First-principles data

crystal & space group & theory & result \\
\hline
Rh$_{5}$Sc$_{3}$B$_{2}$ & P4/mbm, no. 127 & r²SCAN & cell volume V (Z = 2) 275.8 Å³; volume per atom 13.79 Å³ \\
BaKP & F-43m, no. 216 & PET-OMat-S (machine-learned potential) & unit-cell volume (12 atoms) 453.4 Å³ \\
PdHfSi & F-43m, no. 216 & rev-vdW-DF2 & conventional cell volume (12 atoms) 221.7 Å³ \\
AuBi & P63/mmc & r2SCAN+rVV10 & cell volume (4 atoms) 100.8 Å³ \\
Ba$_{2}$Se$_{3}$ & P-1, no. 2 & r²SCAN & unit-cell volume (5 atoms) 171.5 Å³ \\
RuTiLa$_{2}$O$_{6}$ & P4/mmm, no. 123 & LDA & unit cell volume (10 atoms) 117.4 Å³ \\
PbCdN$_{2}$ & I-42d, no. 122 & vdW-DF-cx & unit-cell volume 275.4 Å³; number of formula units Z 4 \\
In$_{6}$Zn$_{3}$Sr$_{2}$ & P-62m, no. 189 & r²SCAN & cell volume (Z = 1) 278.5 Å³ \\